First-principles data

1. orthorhombic Sm3Si2O8Cl (Pnma, no. 62): DFT-r2SCAN distance to the next valence band 0.00 eV
2. half-Heusler TiCoSb (F-43m, no. 216): DFT-r2SCAN distance to the next valence band 0.00 eV
3. triclinic C12H10N2S2Sn (P-1, no. 2): r²SCAN+rVV10 distance to the next valence band 0.08 eV
4. triclinic Sc11Sb3O24 (P1, no. 1): DFT-r2SCAN distance to the next valence band 0.01 eV
5. trigonal BaMg2P2 (P-3m1, no. 164): r²SCAN+rVV10 distance to the next valence band 0.00 eV
6. hexagonal AsF5 (P63/mmc, no. 194): r²SCAN+rVV10 distance to the next valence band 0.00 eV
7. ZrF4 (P42/m): DFT-r2SCAN distance to the next valence band 0.00 eV
8. Rb2SiP4O13 (P-1): DFT-r2SCAN distance to the next valence band 0.00 eV
9. rhombohedral Li2TlInCl6 (R-3, no. 148): r²SCAN+rVV10 distance to the next valence band 0.46 eV
10. C9H12ClN3O4 (P-1): r²SCAN+rVV10 distance to the next valence band 0.00 eV
11. orthorhombic BaAg2SiTe2S2 (Fmm2, no. 42): r²SCAN+rVV10 distance to the next valence band 0.79 eV
12. monoclinic AlAsS3 (C2/m, no. 12): r²SCAN+rVV10 distance to the next valence band 0.02 eV
13. monoclinic Tl2ThSe3 (C2/m, no. 12): r²SCAN+rVV10 distance to the next valence band 0.26 eV
14. triclinic BaGaB4O8(OH)·H2O (P-1, no. 2): DFT-r2SCAN distance to the next valence band 0.01 eV
15. monoclinic AuGaSe2 (Cc, no. 9): r²SCAN+rVV10 distance to the next valence band 0.99 eV
16. rhombohedral Sc6CrO12 (R-3, no. 148): DFT-r2SCAN distance to the next valence band 0.07 eV
17. monoclinic Sn4GeSe6 (Cc, no. 9): r²SCAN+rVV10 distance to the next valence band 0.08 eV
18. tetragonal Ag5(AsO4)Se (P4/nmm, no. 129): DFT-r2SCAN distance to the next valence band 0.00 eV
19. monoclinic Ca5Ti2N6 (C2/c, no. 15): DFT-r2SCAN distance to the next valence band 0.00 eV
20. LaAgSeS (R-3m): r²SCAN+rVV10 distance to the next valence band 0.00 eV
21. NASICON-type AgZr2(PO4)3: DFT-r2SCAN distance to the next valence band 0.00 eV
22. orthorhombic CoScO3 (Pnma, no. 62): r²SCAN+U distance to the next valence band 0.00 eV
23. rhombohedral Cd2Pt3O8 (R-3m, no. 166): DFT-r2SCAN distance to the next valence band 0.00 eV
24. tetragonal La5InSe8 (I-4, no. 82): r²SCAN+rVV10 distance to the next valence band 1.25 eV
25. tetragonal NH4(HCl)4Cl (I41/a, no. 88): r²SCAN+rVV10 distance to the next valence band 0.00 eV
26. C5H6O4Zn (P2/c): r²SCAN+rVV10 distance to the next valence band 0.00 eV
27. rhombohedral Sc3GaO6 (R-3, no. 148): DFT-r2SCAN distance to the next valence band 0.00 eV
28. monoclinic CsRb2Ge2Cl7 (C2/m, no. 12): r²SCAN+rVV10 distance to the next valence band 0.57 eV
29. tetragonal Cs3SrAg2(SCN)7 (I-42m, no. 121): DFT-r2SCAN distance to the next valence band 0.00 eV
30. orthorhombic NaMg2IO6 (Pnnm, no. 58): DFT-r2SCAN distance to the next valence band 0.03 eV
31. trigonal ordered Cs1.5Rb0.5CdCl4 (P-3m1, no. 164): r²SCAN+rVV10 distance to the next valence band 0.00 eV
32. Li2PdO3 (C2/m): DFT-r2SCAN distance to the next valence band 0.09 eV